Q: What does r2SCAN meta-GGA give for NiPd5Zn6 (Cmmm)?
A: The unscreened free-carrier plasma energy ħω_p is 6.98 eV, the lowest unscreened intraband plasma energy over electric-field directions is 5.97 eV, the −Re(ε)/Im(ε) at a wavelength of 633 nm is 0.61, the solar energy absorption of an opaque layer is 33 %, the visible light transmission (VLT) through a 10 nm film is 35 % and the hyperbolic bandwidth is 0.00 eV.

Q: What does r2SCAN meta-GGA give for BaAuIn₂Si (I4mm)?
A: The unscreened free-carrier plasma energy ħω_p is 4.38 eV, the lowest unscreened intraband plasma energy over electric-field directions is 2.77 eV, the energy of the lowest plasmon mode is 11.34 eV, the solar energy absorption of an opaque layer is 43 %, the visible light transmission (VLT) through a 10 nm film is 18 % and the hyperbolic bandwidth is 0.09 eV.

Q: What does r2SCAN meta-GGA give for SrAl8 (I4/mmm)?
A: The unscreened free-carrier plasma energy ħω_p is 6.59 eV, the lowest unscreened intraband plasma energy over electric-field directions is 6.36 eV, the energy of the lowest plasmon mode is 14.09 eV, the −Re(ε)/Im(ε) at a wavelength of 633 nm is 0.88, the solar energy absorption of an opaque layer is 19 % and the visible light transmission (VLT) through a 10 nm film is 10 %.

Task: estimate the r2SCAN meta-GGA result for InZr₅S₈ (C2/m).
Answer: unscreened free-carrier plasma energy ħω_p 1.90 eV, lowest unscreened intraband plasma energy over electric-field directions 1.23 eV, energy of the lowest plasmon mode 19.32 eV, solar energy absorption of an opaque layer 61 %, visible light transmission (VLT) through a 10 nm film 67 % and hyperbolic bandwidth 0.00 eV

Task: estimate the r2SCAN meta-GGA result for LiTi₃N₄ (Cmmm).
Answer: unscreened free-carrier plasma energy ħω_p 4.68 eV, lowest unscreened intraband plasma energy over electric-field directions 4.44 eV, energy of the lowest plasmon mode 1.32 eV, photon-energy span of the clear window above the plasmon 0.18 eV, solar energy absorption of an opaque layer 57 % and visible light transmission (VLT) through a 10 nm film 42 %

Task: estimate the r2SCAN meta-GGA result for ScZr₂In (I4/mmm).
Answer: unscreened free-carrier plasma energy ħω_p 3.36 eV, lowest unscreened intraband plasma energy over electric-field directions 2.19 eV, energy of the lowest plasmon mode 15.03 eV, −Re(ε)/Im(ε) at a wavelength of 633 nm 0.11, solar energy absorption of an opaque layer 41 % and visible light transmission (VLT) through a 10 nm film 22 %

Q: What does r2SCAN meta-GGA give for ZrNiAl₂ (Pnma)?
A: The unscreened free-carrier plasma energy ħω_p is 2.52 eV, the lowest unscreened intraband plasma energy over electric-field directions is 2.09 eV, the energy of the lowest plasmon mode is 16.67 eV, the −Re(ε)/Im(ε) at a wavelength of 633 nm is 0.10, the solar energy absorption of an opaque layer is 44 % and the visible light transmission (VLT) through a 10 nm film is 27 %.

Q: What does r2SCAN+rVV10 give for La₄AuTe₂Se (P2/m)?
A: The unscreened free-carrier plasma energy ħω_p is 2.48 eV, the lowest unscreened intraband plasma energy over electric-field directions is 1.89 eV, the energy of the lowest plasmon mode is 10.94 eV, the −Re(ε)/Im(ε) at a wavelength of 633 nm is 0.07, the solar energy absorption of an opaque layer is 58 % and the visible light transmission (VLT) through a 10 nm film is 67 %.

Task: estimate the r2SCAN meta-GGA result for LaPd₂InGa₂ (P3̄m1).
Answer: unscreened free-carrier plasma energy ħω_p 5.09 eV, lowest unscreened intraband plasma energy over electric-field directions 3.77 eV, energy of the lowest plasmon mode 12.66 eV, −Re(ε)/Im(ε) at a wavelength of 633 nm 0.19, solar energy absorption of an opaque layer 40 % and visible light transmission (VLT) through a 10 nm film 34 %

Task: estimate the r2SCAN meta-GGA result for CaMg₂AgIn₄ (R3̄m).
Answer: unscreened free-carrier plasma energy ħω_p 5.88 eV, lowest unscreened intraband plasma energy over electric-field directions 5.43 eV, energy of the lowest plasmon mode 11.03 eV, −Re(ε)/Im(ε) at a wavelength of 633 nm 1.3, solar energy absorption of an opaque layer 20 % and visible light transmission (VLT) through a 10 nm film 24 %

Q: What does r2SCAN meta-GGA give for FeCo₂Ni (I4̄m2)?
A: The unscreened free-carrier plasma energy ħω_p is 6.83 eV, the lowest unscreened intraband plasma energy over electric-field directions is 6.53 eV, the energy of the lowest plasmon mode is 11.99 eV, the −Re(ε)/Im(ε) at a wavelength of 633 nm is 0.29, the solar energy absorption of an opaque layer is 33 % and the visible light transmission (VLT) through a 10 nm film is 20 %.

Q: What does r2SCAN meta-GGA give for BaPt₂Ge₂ (C2/c)?
A: The unscreened free-carrier plasma energy ħω_p is 2.87 eV, the lowest unscreened intraband plasma energy over electric-field directions is 2.48 eV, the energy of the lowest plasmon mode is 12.04 eV, the solar energy absorption of an opaque layer is 49 %, the visible light transmission (VLT) through a 10 nm film is 34 % and the hyperbolic bandwidth is 0.00 eV.

Task: estimate the r2SCAN meta-GGA result for ErPtGa (Pnma).
Answer: unscreened free-carrier plasma energy ħω_p 4.33 eV, lowest unscreened intraband plasma energy over electric-field directions 3.50 eV, energy of the lowest plasmon mode 14.69 eV, −Re(ε)/Im(ε) at a wavelength of 633 nm 0.13, solar energy absorption of an opaque layer 41 % and visible light transmission (VLT) through a 10 nm film 36 %

Task: estimate the r2SCAN meta-GGA result for CaCu₂P₂ (P4/nmm).
Answer: unscreened free-carrier plasma energy ħω_p 4.59 eV, lowest unscreened intraband plasma energy over electric-field directions 2.36 eV, energy of the lowest plasmon mode 16.75 eV, solar energy absorption of an opaque layer 50 %, visible light transmission (VLT) through a 10 nm film 50 % and hyperbolic bandwidth 0.66 eV

Task: estimate the r2SCAN meta-GGA result for Au12Ge (Im-3).
Answer: unscreened free-carrier plasma energy ħω_p 5.17 eV, −Re(ε)/Im(ε) at a wavelength of 633 nm 0.67, solar energy absorption of an opaque layer 28 %, visible light transmission (VLT) through a 10 nm film 28 % and average imaginary part of the interband relative permittivity (800–2500 nm) 51

Q: What does r2SCAN meta-GGA give for La₂CoAl₈ (P4/mmm)?
A: The unscreened free-carrier plasma energy ħω_p is 4.39 eV, the lowest unscreened intraband plasma energy over electric-field directions is 2.61 eV, the energy of the lowest plasmon mode is 14.54 eV, the solar energy absorption of an opaque layer is 40 %, the visible light transmission (VLT) through a 10 nm film is 16 % and the hyperbolic bandwidth is 0.00 eV.

Task: estimate the r2SCAN meta-GGA result for Mg₆RhZn (I4/mmm).
Answer: unscreened free-carrier plasma energy ħω_p 6.02 eV, lowest unscreened intraband plasma energy over electric-field directions 4.63 eV, energy of the lowest plasmon mode 11.93 eV, −Re(ε)/Im(ε) at a wavelength of 633 nm 0.61, solar energy absorption of an opaque layer 26 % and visible light transmission (VLT) through a 10 nm film 19 %

Task: estimate the r2SCAN+rVV10 result for Ba₂La₂Sb₂O (I4/mmm).
Answer: unscreened free-carrier plasma energy ħω_p 2.30 eV, lowest unscreened intraband plasma energy over electric-field directions 1.11 eV, energy of the lowest plasmon mode 10.41 eV, solar energy absorption of an opaque layer 67 %, visible light transmission (VLT) through a 10 nm film 45 % and hyperbolic bandwidth 0.00 eV

Q: What does r2SCAN meta-GGA give for HfCo₂Ga₃ (P6/mmm)?
A: The unscreened free-carrier plasma energy ħω_p is 2.43 eV, the lowest unscreened intraband plasma energy over electric-field directions is 1.70 eV, the energy of the lowest plasmon mode is 16.65 eV, the solar energy absorption of an opaque layer is 47 %, the visible light transmission (VLT) through a 10 nm film is 32 % and the hyperbolic bandwidth is 0.00 eV.

Q: What does r2SCAN meta-GGA give for Cu2Au2Zn3 (R-3m)?
A: The unscreened free-carrier plasma energy ħω_p is 8.92 eV, the lowest unscreened intraband plasma energy over electric-field directions is 8.65 eV, the energy of the lowest plasmon mode is 12.42 eV, the −Re(ε)/Im(ε) at a wavelength of 633 nm is 2.6, the solar energy absorption of an opaque layer is 18 % and the visible light transmission (VLT) through a 10 nm film is 45 %.

Task: estimate the r2SCAN meta-GGA result for Ag₁₅InSn₄ (P4/mmm).
Answer: unscreened free-carrier plasma energy ħω_p 7.28 eV, lowest unscreened intraband plasma energy over electric-field directions 6.70 eV, −Re(ε)/Im(ε) at a wavelength of 633 nm 2.5, solar energy absorption of an opaque layer 19 %, visible light transmission (VLT) through a 10 nm film 41 % and hyperbolic bandwidth 0.00 eV

Task: estimate the r2SCAN meta-GGA result for Ni₂PdCu₉ (P4/mmm).
Answer: unscreened free-carrier plasma energy ħω_p 6.21 eV, −Re(ε)/Im(ε) at a wavelength of 633 nm 0.51, solar energy absorption of an opaque layer 32 %, visible light transmission (VLT) through a 10 nm film 25 %, hyperbolic bandwidth 0.00 eV and average imaginary part of the interband relative permittivity (800–2500 nm) 31

Task: estimate the r2SCAN meta-GGA result for Ag₅SeF₂ (Cm).
Answer: unscreened free-carrier plasma energy ħω_p 2.75 eV, lowest unscreened intraband plasma energy over electric-field directions 1.97 eV, energy of the lowest plasmon mode 0.95 eV, interband absorption edge 1.05 eV, photon-energy span of the clear window above the plasmon 0.11 eV and solar energy absorption of an opaque layer 66 %

Task: estimate the r2SCAN meta-GGA result for SmCoIn₅ (P4/mmm).
Answer: unscreened free-carrier plasma energy ħω_p 4.37 eV, lowest unscreened intraband plasma energy over electric-field directions 3.41 eV, energy of the lowest plasmon mode 12.52 eV, solar energy absorption of an opaque layer 40 %, visible light transmission (VLT) through a 10 nm film 12 % and hyperbolic bandwidth 0.00 eV

Q: What does r2SCAN meta-GGA give for V2CrRu3 (Cmmm)?
A: The unscreened free-carrier plasma energy ħω_p is 4.56 eV, the lowest unscreened intraband plasma energy over electric-field directions is 4.04 eV, the energy of the lowest plasmon mode is 10.70 eV, the solar energy absorption of an opaque layer is 36 %, the visible light transmission (VLT) through a 10 nm film is 10 % and the hyperbolic bandwidth is 0.00 eV.

Q: What does r2SCAN meta-GGA give for YbPdCu₄ (F4̄3m)?
A: The unscreened free-carrier plasma energy ħω_p is 4.05 eV, the energy of the lowest plasmon mode is 9.40 eV, the −Re(ε)/Im(ε) at a wavelength of 633 nm is 0.47, the solar energy absorption of an opaque layer is 34 %, the visible light transmission (VLT) through a 10 nm film is 30 % and the average imaginary part of the interband relative permittivity (800–2500 nm) is 54.

Task: estimate the r2SCAN meta-GGA result for AgZn₄ (Immm).
Answer: unscreened free-carrier plasma energy ħω_p 8.73 eV, lowest unscreened intraband plasma energy over electric-field directions 7.53 eV, energy of the lowest plasmon mode 10.92 eV, −Re(ε)/Im(ε) at a wavelength of 633 nm 1.7, solar energy absorption of an opaque layer 16 % and visible light transmission (VLT) through a 10 nm film 19 %

Task: estimate the r2SCAN meta-GGA result for YPt₄Ga₂ (P4₂/mnm).
Answer: unscreened free-carrier plasma energy ħω_p 4.43 eV, lowest unscreened intraband plasma energy over electric-field directions 3.35 eV, energy of the lowest plasmon mode 14.88 eV, −Re(ε)/Im(ε) at a wavelength of 633 nm 0.04, solar energy absorption of an opaque layer 41 % and visible light transmission (VLT) through a 10 nm film 22 %

Q: What does r2SCAN meta-GGA give for BaPd2Si2 (C2/c)?
A: The unscreened free-carrier plasma energy ħω_p is 2.84 eV, the lowest unscreened intraband plasma energy over electric-field directions is 2.60 eV, the energy of the lowest plasmon mode is 12.29 eV, the solar energy absorption of an opaque layer is 49 %, the visible light transmission (VLT) through a 10 nm film is 33 % and the hyperbolic bandwidth is 0.00 eV.

Task: estimate the r2SCAN meta-GGA result for La₂NiPtC (P4/mmm).
Answer: unscreened free-carrier plasma energy ħω_p 4.22 eV, lowest unscreened intraband plasma energy over electric-field directions 3.63 eV, energy of the lowest plasmon mode 7.63 eV, solar energy absorption of an opaque layer 48 %, visible light transmission (VLT) through a 10 nm film 31 % and hyperbolic bandwidth 0.00 eV

Q: What does r2SCAN meta-GGA give for SrIrCu₂ (R3m)?
A: The unscreened free-carrier plasma energy ħω_p is 4.11 eV, the lowest unscreened intraband plasma energy over electric-field directions is 2.66 eV, the energy of the lowest plasmon mode is 6.81 eV, the solar energy absorption of an opaque layer is 49 %, the visible light transmission (VLT) through a 10 nm film is 29 % and the hyperbolic bandwidth is 0.00 eV.

Q: What does r2SCAN meta-GGA give for GaSn (Cmcm)?
A: The unscreened free-carrier plasma energy ħω_p is 9.26 eV, the lowest unscreened intraband plasma energy over electric-field directions is 8.76 eV, the energy of the lowest plasmon mode is 13.54 eV, the −Re(ε)/Im(ε) at a wavelength of 633 nm is 1.3, the solar energy absorption of an opaque layer is 14 % and the visible light transmission (VLT) through a 10 nm film is 10 %.